Calculated properties

We ran CHGNet 0.3.0+D3(BJ) (machine-learned potential) on cubic ZnSe and found that its conventional cell volume (Z = 4) is 181.3 Å³.
When HfCo2Au (P4/mmm) is calculated with GGA-PBEsol, the unit cell volume is 55.35 Å³ and the number of atoms in the cell is 4.